DFT results

Cd3Zn3SeTe5 (P3m1), +1% uniaxial strain along [0001]; PET-MAD-S 1.6+D3(BJ) (machine-learned potential) (remark: without LO-TO splitting); top optical phonon 219 cm-1
sodium silver vanadium telluride NaAg₃VTe₄ (P4̄3m); SevenNet-l3i5 (machine-learned potential) (remark: without LO-TO splitting); top optical phonon 227 cm-1
MgBi2Te4 (R-3m); PET-MAD-S 1.6+D3(BJ) (machine-learned potential) (remark: without LO-TO splitting); top optical phonon 215 cm-1
Co₃Ag₄Cu₅ intermetallic (P3m1); EAM (force field) (remark: without LO-TO splitting); top optical phonon 290 cm-1
BaAlIn₃ intermetallic (I4mm); PET-OMAD-S (machine-learned potential) (remark: without LO-TO splitting); top optical phonon 273 cm-1
ilmenite-type NaNbO3 (R-3), +1% biaxial strain in the (0001) plane; r²SCAN (remark: without LO-TO splitting); top optical phonon 785 cm-1
Nb₄Mn intermetallic (I4/m); PBEsol (remark: without LO-TO splitting); top optical phonon 258 cm-1
TiCu3 (Fm-3m); r²SCAN (remark: without LO-TO splitting); top optical phonon 274 cm-1
AlAgSiSe₄ (I4̄); MACE-MPA-0 (machine-learned potential) (remark: without LO-TO splitting); top optical phonon 392 cm-1
thallium sodium titanium telluride Tl₂Na₂TiTe₄ (C222); HSE06 (remark: without LO-TO splitting); top optical phonon 293 cm-1
Zn₄Ca₂S₅Te (P3); PET-OMAD-S (machine-learned potential) (remark: without LO-TO splitting); top optical phonon 344 cm-1
ThAu (Cmcm); r²SCAN (remark: without LO-TO splitting); top optical phonon 119 cm-1
LuSF (R3̄m), +3.38% shear strain between [0001] and [11-20]; PBEsol (remark: without LO-TO splitting); top optical phonon 464 cm-1
Mn₂Pd₃Ni₃ intermetallic (Pmmm); SevenNet-l3i5 (machine-learned potential) (remark: without LO-TO splitting); top optical phonon 247 cm-1
Ge2Sn3 (R3m), +4.5% biaxial strain in the (0001) plane, other dimensions held; PET-OMAD-S (machine-learned potential) (remark: without LO-TO splitting); top optical phonon 203 cm-1
TiHfCAs (P63mc); PBEsol (remark: without LO-TO splitting); top optical phonon 566 cm-1